Simulation summary

* Ti₂NiB₂ (P4/mbm, No. 127): r2SCAN meta-GGA absorption cross section per unit volume of a small sphere in water from 400 to 700 nm 11 μm²/μm³, absorption cross section per unit volume of a small sphere in water from 700 to 1350 nm 5.2 μm²/μm³
* ZnAlGeN₃(111) slab (C222, No. 21): r2SCAN meta-GGA (remark: may be polar) surface energy 2.47 J m⁻²
* GaSnBi2 (P4/mmm): r2SCAN+rVV10 free-carrier plasma frequency 8.08 eV, Fermi-surface rms average of v_F 11.8 ×10⁵ m/s, ρ·λ 9.40 ×10⁻¹⁶ Ω m², plasma frequency along the direction where it is lowest 7.53 eV, highest plasma frequency ω_p in any direction 8.35 eV, ρ × λ (best axis) 9.07 ×10⁻¹⁶ Ω m²
* Sr₂BiGaO₆ (I4/m, No. 87): r2SCAN meta-GGA zz component of the Sr electric-field-gradient tensor in its principal axis system -5.79 ×10²¹ V/m², EFG asymmetry parameter η at the Sr site 0.00, unsigned quadrupole coupling constant (QCC) of Sr 42.7 MHz, highest NQR transition frequency for Sr 7.12 MHz, zz component of the Bi electric-field-gradient tensor in its principal axis system 0.53 ×10²¹ V/m², EFG asymmetry parameter η at the Bi site 0.00